Calculated properties

CaMn₄O₈ (space group Pmmn) was studied in r²SCAN+U, where its magnetic moment per formula unit equals 0.00 μB.
Within DFT (r2SCAN), VWSe₂Te₂ (space group P3m1) (remark: another spin order may be lower) is found to have a total spin moment of 0.99 μB/formula unit.
Cr₂Ta₂O₁₁ (space group R3̄m) was studied in r²SCAN+rVV10, where its magnetic moment per formula unit equals 0.00 μB.
Within DFT (r2SCAN), Si7P3H13 (space group R3m) is found to have a total spin moment of 0.00 μB/formula unit.
Within DFT (PBEsol), ZrPt (space group Cmcm) is found to have a net moment of 0.00 μB/formula unit.
Within DFT (r2SCAN), Sc₈FeCu₂ (space group C2/m) is found to have a total spin moment of 0.00 μB/formula unit.
Within DFT (r2SCAN), Co₂WN₃ (space group Imm2) is found to have a magnetic moment per formula unit of 0.00 μB.
MnCoB₂ (space group I4̄m2) was studied in DFT (r2SCAN) (remark: another spin order may be lower), where its net moment equals 2.03 μB/formula unit.